orthorhombic AgAlSTe in I212121 was studied in PET-OMat-S (machine-learned potential), where its volume of the unit cell equals 420.3 Å³ and its number of formula units Z equals 4.